Computed values

compound  space group  method  ε2^inter(3 eV)  ε2^inter(5 eV)
CaYRh₄Ge₄  P4/mmm, #123  r²SCAN  11  7.0